Computed values

trigonal Sb₂Se (P3̄m1) by r²SCAN+rVV10 -> density 6.15 g/cm³, energy above competing phases 20 meV/atom, cohesive energy 2.90 eV/atom, states at Fermi level 0.04 per eV per atom
monoclinic MoSe₄ (P2₁) by r²SCAN+rVV10 -> density 5.06 g/cm³, energy above competing phases 45 meV/atom, cohesive energy 3.77 eV/atom
tetragonal Ti₄Mn₄N (P4/mmm) by r2SCAN -> density 5.71 g/cm³, cohesive energy 4.54 eV/atom, states at Fermi level 0.79 per eV per atom
melt-quenched amorphous As₂₅Ge₃₃Te₄₂ by r²SCAN+rVV10 (remark: a learned potential made the glass) -> density 5.284 g/cm³, Young's modulus 27.347 GPa, mean coordination 2.947, mean bond length 2.607 Å, formation energy 0.078 eV/atom
melt-quenched amorphous Al₀.₅₇Si₀.₂₆B₀.₁Y₀.₀₇O₁.₆₃ by r²SCAN+rVV10 (remark: a learned potential made the glass) -> density 2.940 g/cm³, Young's modulus 103.424 GPa, mean coordination of the cations 4.326, mean bond length 1.787 Å, formation energy -3.109 eV/atom
orthorhombic NbAu₂ (Immm) by PBEsol -> density 16.04 g/cm³, mean distance to the nearest neighbour 2.804 Å, lattice constant a 2.894 Å, lattice constant b 4.124 Å, lattice constant c 8.450 Å, mean distance from the Nb site to its 12 nearest neighbours 2.874 Å
tetragonal InGaSn₅ (P4/mmm) by r2SCAN (remark: elastically unstable) -> density 6.89 g/cm³
orthorhombic InGaAl₂N₄ (Pmn2₁) by r²SCAN+rVV10 -> density 5.22 g/cm³, energy above competing phases 23 meV/atom, cohesive energy 5.08 eV/atom
Au2O3Se3S (P1) by r²SCAN+rVV10 -> density 6.60 g/cm³, energy above competing phases -8 meV/atom, cohesive energy 3.60 eV/atom
monoclinic HfSbPS₆ (P2₁/c) by r²SCAN+rVV10 -> density 3.87 g/cm³, energy above competing phases 69 meV/atom, cohesive energy 4.24 eV/atom
Ni8As2P (C2/m) by r2SCAN -> density 8.64 g/cm³, energy above competing phases 34 meV/atom, cohesive energy 4.46 eV/atom, states at Fermi level 0.41 per eV per atom
hexagonal Pm₂RhSi₃ (P6/mmm) by r2SCAN -> density 6.50 g/cm³, energy above competing phases -32 meV/atom, states at Fermi level 0.39 per eV per atom
M-fergusonite SmTaO₄ by HSE06 -> density 8.52 g/cm³, energy above competing phases 6 meV/atom; vs experiment: density = 8.55 g/cm³ (X-ray diffraction)
melt-quenched amorphous Si₀.₃₆Al₀.₃₅Hf₀.₂₉OxNy (N/(N+O) = 0.2) by r²SCAN+rVV10 (remark: a learned potential made the glass) -> density 4.98 g/cm³
GeP (R3m) by r2SCAN -> density 3.76 g/cm³, energy above competing phases 6 meV/atom, cohesive energy 3.65 eV/atom; vs experiment: GeP (tetragonal high-pressure phase (distorted NaCl), quenched, I4mm): density = 4.9 g/cm³ (X-ray density)
SrAu5Al2 (Immm) by r2SCAN -> density 11.5 g/cm³
melt-quenched amorphous Zn₀.₄₇In₀.₂₉Sn₀.₁₇Ga₀.₀₇O₁.₃₅ by r²SCAN+rVV10 (remark: a learned potential made the glass) -> density 6.245 g/cm³, Young's modulus 108.867 GPa, mean coordination of the cations 4.957, mean bond length 2.056 Å, formation energy -1.708 eV/atom
orthorhombic Sr₄Pt₃Ag (Pmm2) by r2SCAN -> density 7.92 g/cm³, energy above competing phases 13 meV/atom, cohesive energy 4.13 eV/atom, states at Fermi level 0.27 per eV per atom
cubic CaIr (Pm3̄m) by r2SCAN -> density 9.95 g/cm³, energy above competing phases 387 meV/atom, cohesive energy 4.67 eV/atom, states at Fermi level 0.47 per eV per atom
cubic NbMn₄Cd (F4̄3m) by r2SCAN -> density 7.057 g/cm³, mean distance to the nearest neighbour 2.728 Å, lattice constant a 7.369 Å, mean distance from the Cd site to its 16 nearest neighbours 3.092 Å
monoclinic Ag₂Ni₃Mn₃FePt(AsO₄)₂(PO₄)₄ (P2) by r²SCAN+U -> density 5.34 g/cm³, energy above competing phases 28 meV/atom
Th3P2Te (P63/mmc) by r2SCAN -> density 8.94 g/cm³, energy above competing phases 15 meV/atom, cohesive energy 6.08 eV/atom, states at Fermi level 0.60 per eV per atom
tetragonal HoNiSb₂ (P4/nmm) by PBEsol -> density 9.18 g/cm³, energy above competing phases 15 meV/atom, states at Fermi level 0.60 per eV per atom
melt-quenched amorphous Al₀.₆La₀.₄O₁.₅ by r²SCAN+rVV10 (remark: a learned potential made the glass) -> density 4.70 g/cm³
ZnSb2 (I4122) by r²SCAN+rVV10 -> density 6.27 g/cm³, energy above competing phases 77 meV/atom, cohesive energy 2.40 eV/atom, states at Fermi level 0.02 per eV per atom
hexagonal RbPt₂Cd₃ (P6/mmm) by r2SCAN -> density 9.10 g/cm³, energy above competing phases 60 meV/atom, cohesive energy 2.84 eV/atom, states at Fermi level 0.26 per eV per atom
trigonal Cu₂VO₅ (P3̄m1) by r2SCAN -> density 5.06 g/cm³, energy above competing phases 320 meV/atom, cohesive energy 4.51 eV/atom, states at Fermi level 0.39 per eV per atom
trigonal TiV₂O₄ (P3̄m1) by r2SCAN -> density 4.49 g/cm³, energy above competing phases 121 meV/atom, cohesive energy 6.29 eV/atom
amorphous Co79P21 by r2SCAN (remark: a learned potential made the glass) -> density 8.099 g/cm³, mean coordination 11.935, mean bond length 2.474 Å, formation energy -0.112 eV/atom
rhombohedral BiSb₄Te₂ (R3̄m) by vdW-DF-cx -> density 7.22 g/cm³, states at Fermi level 0.45 per eV per atom
tetragonal Ir₃ZnGa₄ (P4̄n2) by r2SCAN -> density 12.71 g/cm³, energy above competing phases 71 meV/atom, cohesive energy 4.69 eV/atom, states at Fermi level 0.35 per eV per atom
melt-quenched amorphous Ge₅S₁₇Se₇₈ by r²SCAN+rVV10 (remark: a learned potential made the glass) -> density 3.871 g/cm³, Young's modulus 11.460 GPa, mean coordination 2.097, mean bond length 2.316 Å, formation energy 0.047 eV/atom